Computed values

Crystal  Space group  Functional  Result
Cs₂SnF₆  Fm3̄m  r2SCAN  cell volume V 764.3 Å³; number of atoms in the cell 36
IrSbTe  P2₁3  MACE-MPA-0+D3(BJ) (machine-learned potential)  unit-cell volume 263.1 Å³; number of formula units Z 4
NaGdCoWO₆  P2₁  HSE06  unit cell volume 233.2 Å³; number of atoms in the cell 20; volume per atom 11.66 Å³
Hf3OsCu2  P-3m1  r2SCAN  unit-cell volume 101.3 Å³; number of atoms in the cell 6
C₈H₈BrNO₂  P2₁  PET-OMat-S+D3(BJ) (machine-learned potential)  unit-cell volume (Z = 2) 414.6 Å³
Cu₃P  P3̄m1  PBEsol  unit cell volume 98.44 Å³; number of formula units Z 2; volume per atom 12.30 Å³
Y₂PbZrO₆  R32  MACE-MPA-0+D3(BJ) (machine-learned potential)  unit cell volume (hexagonal axes) 447.4 Å³; number of formula units Z 3
CuBSi  P6₃/mmc  PBEsol  cell volume V (Z = 2) 69.88 Å³